DFT results

## Ti₅Al₁₅La₃O₃₇ in Cc
r2SCAN+D3(BJ) results
remark: doubtful: the cell isn't fully relaxed
volume of the unit cell (240 atoms): 2468 Å³
volume per atom: 10.28 Å³

## Pb₃MgSe₃Te in R3m
mBEEF results
volume of the unit cell (hexagonal axes, 24 atoms): 808.5 Å³